When Lu₂O(CO₃)₂ (P4₂/m) is calculated with r2SCAN+rVV10, the cell volume is 314.8 Å³, the number of atoms in the cell is 22 and the volume per atom is 14.31 Å³. We ran r2SCAN on KAg2PS4 (I-42m) and found that its cell volume is 362.7 Å³ and its number of atoms in the cell is 16.